{"formula": "ZrTaN (0 0 1)", "sg": "#129", "case": "slab: large", "xc": "r²SCAN", "adsorption energy of F by r2SCAN [eV]": -2.198}
{"formula": "TbH2Br", "sg": "#166", "xc": "r2SCAN+rVV10", "nearest neighbours (Tb–H) [Å]": 2.18, "nearest neighbours (Tb–Br) [Å]": 2.91}
{"formula": "m-MgB12C2", "xc": "r²SCAN", "bulk modulus [GPa]": 236}
{"formula": "ZnInGaSe4", "sg": "#82", "xc": "r2SCAN+rVV10", "shear modulus [GPa]": 23.6, "Young's modulus [GPa]": 60.1, "Poisson ratio": 0.27, "density [g/cm³]": 5.34, "hydrostatic bulk modulus [GPa]": 43.6, "universal anisotropy index": 1.1}
{"formula": "LiScC", "sg": "F-43m", "xc": "PET-OMAD-S+D3(BJ) (machine-learned potential)", "lowest optical phonon at the zone centre (negative if imaginary) [cm⁻¹]": 472.4, "mean lattice thermal conductivity at 300 K [W/(m K)]": 41.83, "mean lattice thermal conductivity at 300 K with a single isotope of each element [W/(m K)]": 42.63}
{"formula": "K6OTe2", "sg": "#164", "xc": "GGA-PBEsol", "elastic Debye temperature [K]": 202.8}
{"formula": "L21 Co2MnGa", "case": "-2% (111) biaxial strain", "measured": "unstrained Co2MnGa (L21, Fm-3m): ordered moment 3 μB (for Mn)", "xc": "HSE", "density of states within about 0.2 eV of the Fermi level [states/eV per atom]": 0.333, "spin polarisation near the Fermi level [%]": -26.14, "largest spin moment on one atom [μB]": 3.931}
{"formula": "spinel ZnRh2O4 (110) on top of rhombohedral CsGeI3 (11-20)", "xc": "r2SCAN+rVV10", "work of separation [J/m²]": 1.92, "shortest distance across [Å]": 1.79, "interface dipole [eV]": 0.178}
{"formula": "La21Fe8C12Bi7", "sg": "Fm-3m", "xc": "r²SCAN", "field gradient Vzz (Fe) [×10²¹ V/m²]": 5.10, "field gradient's asymmetry (Fe)": 0.30, "field gradient Vzz (C) [×10²¹ V/m²]": -1.25, "field gradient's asymmetry (C)": 0.20}
{"formula": "orthorhombic GeSe (100) on top of cubic SrO (100), coincidence cell 2", "xc": "r2SCAN+rVV10", "work of separation [J/m²]": 0.684, "shortest distance across [Å]": 1.88, "interface dipole [eV]": 1.76}
{"formula": "Si3As4", "sg": "#215", "xc": "r2SCAN+SOC", "remark": "The undoped crystal's own electrons and holes change the coefficient by 10 μV/K or more up to 10¹⁸ per cm³ at 600 K and up to 10¹⁹ at 900 K, and the second set's often at heavier doping and lower temperature too. Those values hang on the gap, and on giving electrons and holes the same relaxation time. r2SCAN usually makes a gap too narrow. HSE06 gives these bands a gap of 0.92 eV", "undoped conductivity over relaxation time (600 K) [×10¹⁸ per Ω m s]": 0.025, "undoped conductivity over relaxation time (900 K) [×10¹⁸ per Ω m s]": 0.39}
{"formula": "Ba2Pd6AuB", "sg": "#166", "xc": "r²SCAN", "states at the Fermi level [per eV per atom]": 0.20}
{"formula": "V2O3", "sg": "#1", "xc": "r2SCAN+U", "elastic constant (C45) [GPa]": 2.3, "elastic constant (C46) [GPa]": -0.6, "elastic constant (C56) [GPa]": 2.7}
{"formula": "Y12Co6Ag", "sg": "#204", "xc": "r²SCAN", "volume [Å³/atom]": 24}
{"formula": "RbNaZn3O4", "sg": "#8", "xc": "MACE-MPA-0 (machine-learned potential)", "remark": "without LO-TO splitting", "highest zone-center phonon [cm-1]": 560}
{"formula": "Y3AuIn5", "sg": "#189", "xc": "GGA-PBEsol", "volume [Å³/atom]": 24}